DFT results

compound  symmetry  experimental value  theory  vibrational entropy at 50 K [J/(mol K)]  vibrational entropy at 100 K [J/(mol K)]  vibrational entropy at 200 K [J/(mol K)]  vibrational entropy at 298 K [J/(mol K)]  vibrational entropy at 600 K [J/(mol K)]  vibrational entropy at 1000 K [J/(mol K)]
rock-salt PbTe  Fm-3m, cubic  standard entropy 110 J/(mol K) (298 K)  r2SCAN+rVV10  28.2  57.0  90.0  109.6  144.2  169.6
Ge2 O7 Y2  P4₃2₁2, tetragonal  -  r²SCAN  11  51  138  211  373  505
Fe1 O4 Ta1  Pbcn, orthorhombic  -  r2SCAN+U  6.0  24.0  69.0  109.8  198.6  271.2
Hf3ZrS8  R-3m  -  r2SCAN+rVV10  43  115  252  354  552  703